Pt2Fe5Pd (space group Imm2) / DFT (r2SCAN) / mean density of states in a window of roughly ±0.2 eV centred on EF: 0.865 states/eV per atom / DOS spin polarization near EF: -67.98 % / largest local magnetic moment (spin contribution): 3.034 μB
TiIrPdCu (space group #216) / r2SCAN+SOC / mean density of states in a window of roughly ±0.2 eV centred on EF: 0.306 states/eV per atom / average band velocity magnitude at EF: 3.826 10⁵ m/s
Y2Ag6Al (space group #12) / SG4 / mean density of states in a window of roughly ±0.2 eV centred on EF: 0.468 states/eV per atom
Ti2Zr2N3 (space group #12) / SOGGA / mean density of states in a window of roughly ±0.2 eV centred on EF: 0.364 states/eV per atom
Sc6BC (space group #10) / DFT (r2SCAN) / mean density of states in a window of roughly ±0.2 eV centred on EF: 1.043 states/eV per atom
HfFe2In (space group #123), same cell size and shape as TiFe2In / DFT (PBEsol) / mean density of states in a window of roughly ±0.2 eV centred on EF: 0.993 states/eV per atom / average band velocity magnitude at EF: 1.823 10⁵ m/s / DOS spin polarization near EF: -73.89 % / largest local magnetic moment (spin contribution): 0.560 μB / MAE (positive for easy axis): 0.010 meV per atom / magnetocrystalline anisotropy energy density (positive for an easy axis): 0.118 MJ/m³
Ir2PdSi2 (space group P4/mbm) / DFT (LDA) / mean density of states in a window of roughly ±0.2 eV centred on EF: 0.332 states/eV per atom
Fe4ZnGa3 (space group #166), -2.4% [1-100] uniaxial strain, lateral dimensions fixed / DFT (r2SCAN) / mean density of states in a window of roughly ±0.2 eV centred on EF: 0.739 states/eV per atom / DOS spin polarization near EF: -65.30 % / largest local magnetic moment (spin contribution): 2.605 μB
Ca2Ag6Zn (space group P-3m1) / r2SCAN+D3(BJ)-ATM (remark: doubtful) / mean density of states in a window of roughly ±0.2 eV centred on EF: 0.226 states/eV per atom
iron monosilicide (space group #221), under biaxial strain of +1% in the (111) plane / r2SCAN+rVV10 (remark: doubtful: the k-mesh, or the interpolation on it, may be too coarse) / mean density of states in a window of roughly ±0.2 eV centred on EF: 0.271 states/eV per atom / average band velocity magnitude at EF: 1.494 10⁵ m/s
LiY2Cu2 (space group P4/mbm) / mBEEF (remark: doubtful) / mean density of states in a window of roughly ±0.2 eV centred on EF: 0.843 states/eV per atom
WHfS3Se (space group #156) / hybrid DFT (HSE06) / mean density of states in a window of roughly ±0.2 eV centred on EF: 0.198 states/eV per atom
MoRu (space group #51) / DFT (PBEsol) / mean density of states in a window of roughly ±0.2 eV centred on EF: 1.222 states/eV per atom / average band velocity magnitude at EF: 3.604 10⁵ m/s
Zn3CuS4 (space group #215) / DFT (PBEsol) (remark: doubtful: the average over energy may be far from the value at the Fermi level itself, and can even change the other way) / mean density of states in a window of roughly ±0.2 eV centred on EF: 0.596 states/eV per atom
V2GaC MAX phase / MS-PBEl / mean density of states in a window of roughly ±0.2 eV centred on EF: 0.581 states/eV per atom
Ca2Au2AsSb (space group #156) / DFT (LDA) / mean density of states in a window of roughly ±0.2 eV centred on EF: 0.055 states/eV per atom